MgHfF<sub>6</sub> (R-3); r2SCAN; net magnetic moment: 0.00 μB per formula unit
CaCoP (P4/nmm); r²SCAN+rVV10; net magnetic moment: 0.5 μB per formula unit
TiFeCoNi (P4mm); PBE (remark: another spin order may be lower); net magnetic moment: 3.25 μB per formula unit
MnSn<sub>6</sub> (Cmcm); r²SCAN+rVV10 (remark: another spin order may be lower); net magnetic moment: 3.65 μB per formula unit
Ti<sub>2</sub>PbSi<sub>3</sub> (Pmmn); r2SCAN; net magnetic moment: 0.00 μB per formula unit
Fe<sub>2</sub>Ir<sub>4</sub>GaAl (P4/mmm); PBEsol+SOC; net magnetic moment: 8.42 μB per formula unit
Ba<sub>3</sub>Sr<sub>7</sub>Ca<sub>2</sub> (Cmmm); r2SCAN; net magnetic moment: 1.30 μB per formula unit
Rh3F4 (R3); r2SCAN (remark: the magnetic order is undecided); net magnetic moment: 0.74 μB per formula unit
LiSe2Sm (R-3m, #166); PBEsol (remark: other calculations of this phase find no net moment); net magnetic moment: 5.00 μB per formula unit
NaGeI<sub>3</sub> (R3c); r²SCAN+rVV10; net magnetic moment: 0.00 μB per formula unit
TaTi<sub>2</sub> (Fd-3m); optB88-vdW (remark: another spin order may be lower); net magnetic moment: 1.59 μB per formula unit
FeCo<sub>3</sub> (P4/mmm); MGGAC; net magnetic moment: 8.51 μB per formula unit
Mg<sub>5</sub>Ta<sub>3</sub>N<sub>8</sub> (R-3m); r2SCAN; net magnetic moment: 0.00 μB per formula unit
NaMgZnBeScSe5 (Pm); r2SCAN; net magnetic moment: 0.00 μB per formula unit
Ag<sub>2</sub>ZnSiS<sub>4</sub> (Pc); r²SCAN+rVV10; net magnetic moment: 0.00 μB per formula unit
CaLuCuTe3 (R3m); r2SCAN; net magnetic moment: 0.00 μB per formula unit
Ti<sub>2</sub>Si (P6<sub>3</sub>/mmc); r2SCAN (remark: the magnetic order is undecided); net magnetic moment: 0.00 μB per formula unit
Fe<sub>3</sub>Ni<sub>3</sub>SbAs<sub>2</sub> (P-62m); PBEsol+SOC (remark: not the ground state); net magnetic moment: 7.09 μB per formula unit
chalcopyrite AgAlS2 (I-42d); r²SCAN+rVV10; net magnetic moment: 0.00 μB per formula unit
SrAcFeTaO<sub>6</sub> (P-1); r²SCAN+U; net magnetic moment: 0.00 μB per formula unit
Tl<sub>4</sub>HgSeS<sub>2</sub> (C2/m); r²SCAN+rVV10; net magnetic moment: 0.00 μB per formula unit
Mo<sub>2</sub>Be<sub>17</sub> (R-3m); r2SCAN; net magnetic moment: 0.00 μB per formula unit
Tm<sub>2</sub>Ni<sub>2</sub>Sn (P4/mbm); r2SCAN (remark: 4f moments left out); net magnetic moment: 0.00 μB per formula unit
NaTiWO<sub>4</sub> (P3m1); LDA (remark: another spin order may be lower); net magnetic moment: 0.65 μB per formula unit